{"formula": "AlB4N5", "sg": "I-4, #82", "case": "ε_biax = +1.5% in the (001) plane", "xc": "r²SCAN", "volume [Å^3/atom]": 6.8}
{"formula": "TlGaF6", "sg": "R-3, #148", "xc": "DD-r2SCANH with spin-orbit coupling", "bandgap difference (lowest direct − fundamental, DD-r2SCANH) [eV]": 0.00}
{"formula": "yttrium oxide fluoride", "sg": "P2_1/c, #14", "xc": "r²SCAN", "F_vib including zero-point energy at 50 K [meV/atom]": 55, "F_vib including zero-point energy at 100 K [meV/atom]": 54, "F_vib including zero-point energy at 200 K [meV/atom]": 44, "F_vib including zero-point energy at 298 K [meV/atom]": 26, "F_vib including zero-point energy at 600 K [meV/atom]": -69, "F_vib including zero-point energy at 1000 K [meV/atom]": -251}
{"formula": "Al4AsSb3", "sg": "Amm2, #38", "case": "under an applied pressure of 2 GPa", "xc": "HSE", "calculated minimum direct band gap [eV]": 1.203}
{"formula": "Ga5AsSb4", "sg": "R3m, #160", "xc": "r²SCAN", "lowest Γ-point phonon frequency excluding acoustic modes (imaginary reported as negative) [1/cm]": 35.97}
{"formula": "FeNi2GeO6", "sg": "R3", "case": "Al substituting for Ge, 1 in 4", "xc": "r2SCAN+rVV10", "spin polarization near the Fermi level [%]": 96.05, "total spin moment per cell [Bohr magnetons]": 31, "largest local magnetic moment (spin contribution) [Bohr magnetons]": 3.980}
{"formula": "SrRh2(SeO3)4", "sg": "P2/m", "case": "at 600 K", "xc": "r²SCAN", "median heat-carrier MFP [nm]": 11, "median v_g of heat-carrying phonons [km/s]": 2.6, "median relaxation time of heat-carrying phonons [ps]": 3.8}
{"formula": "ZnAlAsS", "sg": "R3m, #160", "case": "S vacancy defect", "xc": "r2SCAN with HSE06 band edges", "remark": "further charges may be stable", "E(2+/0) - E_VBM [eV]": 0.77, "E_CBM - E(2+/0) [eV]": 1.50, "E(0/2−) - E_VBM [eV]": 1.83, "E_CBM - E(0/2−) [eV]": 0.44}
{"formula": "Pd3Te2", "sg": "Cmcm", "xc": "r²SCAN", "density of electronic states at ε_F [per eV per atom]": 0.53}
{"formula": "tetragonal BaNi2P4", "xc": "r²SCAN", "density of electronic states at ε_F [per eV per atom]": 0.37}
{"formula": "YAs3S6", "sg": "P2_1/m, #11", "xc": "r2SCAN+rVV10", "slope of E_g versus pressure [meV/GPa]": 33.2, "calculated hydrostatic deformation potential of the gap (dE_g/dlnV) [eV]": -0.83, "calculated rate of change of the minimum vertical gap with the natural logarithm of volume [eV]": -1.07, "bulk modulus (K) [GPa]": 25.0}
{"formula": "CoNi4Pt", "sg": "Imma", "xc": "r2SCAN + SOC", "Co orbital magnetic moment (spin quantization axis along b) [Bohr magnetons]": 0.080, "local orbital moment on Co for spin quantisation along the a axis [Bohr magnetons]": 0.082, "local orbital moment on Pt for spin quantisation along the a axis [Bohr magnetons]": 0.107}
{"formula": "ZrTiSnO6", "sg": "P42nm", "xc": "r²SCAN", "elastic modulus c11 [GPa]": 271, "elastic modulus c12 [GPa]": 184, "elastic modulus c13 [GPa]": 156, "elastic modulus c33 [GPa]": 450, "elastic modulus c44 [GPa]": 102, "elastic modulus c66 [GPa]": 211}
{"formula": "Ba4MnSb3O12", "sg": "Im-3m", "xc": "r2SCAN+U", "F_vib including zero-point energy at 50 K [meV/atom]": 48, "F_vib including zero-point energy at 100 K [meV/atom]": 46, "F_vib including zero-point energy at 200 K [meV/atom]": 33, "F_vib including zero-point energy at 298 K [meV/atom]": 11, "F_vib including zero-point energy at 600 K [meV/atom]": -96, "F_vib including zero-point energy at 1000 K [meV/atom]": -295}
{"formula": "Os (0001) coating on PtCoO2 (11−20)", "xc": "r2SCAN+rVV10", "reversible work per unit area to separate the interface into two free surfaces [J/m2]": 3.08, "work of adhesion (limited to the metal's work of cohesion) [J/m2]": 3.08, "Young–Dupré contact angle [°]": 99, "separation between the metal and substrate slabs [Å]": 2.08}
{"formula": "ZnGa5Bi", "sg": "P4/mmm", "xc": "r²SCAN", "ħω_p [eV]": 8.52, "Fermi velocity v_F (rms) [×10⁵ m/s]": 12.3, "resistivity–mean free path product (ρλ) [×10⁻¹⁶ Ω m²]": 8.79, "smallest intraband plasma frequency [eV]": 8.09, "highest plasma frequency ω_p in any direction [eV]": 9.31, "ρ_0λ along the best axis [×10⁻¹⁶ Ω m²]": 7.42}